Calculated properties

tetragonal PdPtCuSn [No. 119] by r²SCAN -> shear modulus G 46.2 GPa, Young's modulus 128 GPa, Poisson coefficient 0.38, D_calc 13 g/cm3, bulk modulus (K) 177 GPa, Ranganathan–Ostoja-Starzewski anisotropy index 0.71
triclinic BaCu2(AsO4)2 [No. 2] by r²SCAN -> shear modulus G 27.3 GPa, Young's modulus 69.7 GPa, Poisson coefficient 0.28, D_calc 4.68 g/cm3, bulk modulus (K) 45.8 GPa, Ranganathan–Ostoja-Starzewski anisotropy index 2.9
tetragonal SrCaGa2N2 [No. 99] by r²SCAN -> shear modulus G 41.9 GPa, Young's modulus 105 GPa, Poisson coefficient 0.26, D_calc 4.72 g/cm3, bulk modulus (K) 70.9 GPa, Ranganathan–Ostoja-Starzewski anisotropy index 0.54
orthorhombic ZnTiO3 [No. 36] by r²SCAN -> shear modulus G 66.8 GPa, Young's modulus 177 GPa, Poisson coefficient 0.32, D_calc 5.08 g/cm3, bulk modulus (K) 164 GPa, Ranganathan–Ostoja-Starzewski anisotropy index 0.38 [observed: ZnTiO3 (R-3): density 5.12 g/cm³ (298 K)]